[r²SCAN+SOC] Sr2ZnAsP [Cmc21]: relaxation-time-normalized electrical conductivity of the undoped crystal parallel to the a axis at 600 K = 0.00010 ×10¹⁸ per Ω m s, relaxation-time-normalized electrical conductivity of the undoped crystal parallel to the a axis at 900 K = 0.0081 ×10¹⁸ per Ω m s, intrinsic electrical conductivity in the b direction divided by the relaxation time at 600 K = 3.5e-05 ×10¹⁸ per Ω m s, intrinsic electrical conductivity in the b direction divided by the relaxation time at 900 K = 0.0022 ×10¹⁸ per Ω m s, undoped conductivity σ along lattice vector c divided by scattering time τ at 600 K = 4.9e-05 ×10¹⁸ per Ω m s, undoped conductivity σ along lattice vector c divided by scattering time τ at 900 K = 0.0037 ×10¹⁸ per Ω m s